formula  space group  functional  result
tetragonal KMnClF2  P4/mmm, no. 123  HSE06  theoretical least direct gap 5.47 eV
monoclinic ordered In0.75Ga0.25Se0.25S0.75  Pm, no. 6  HISS+SOC  theoretical smallest direct gap 2.963 eV; hole mass (harmonic mean over directions) 0.684 m_e; shear modulus (Hill average) 17.14 GPa; Young's modulus (Hill average) 40.60 GPa; Poisson's ratio (Hill average) 0.184; longitudinal speed of sound in a polycrystal 3.022 km/s